We ran r2SCAN on perovskite-type RbTaO3 and found that its magnetic moment is 0.00 μB/formula unit.
When Ba3Sc2W2O12 (Pn-3m) is calculated with r2SCAN, the magnetic moment is 0.00 μB/formula unit.
When Tl2CuMnS4 (Fddd, orthorhombic) is calculated with r2SCAN, the magnetic moment is 0.00 μB/formula unit.
We ran r2SCAN on NiPt3Si4 (P2_1/m, monoclinic) and found that its magnetic moment is 0.00 μB/formula unit.